Simulation summary

According to PBE, CdHg3Se4 (space group P-43m) has a HgSe–CdSe mixing energy (F$\bar{4}$3m endmembers as reference) of 2.906 meV per atom.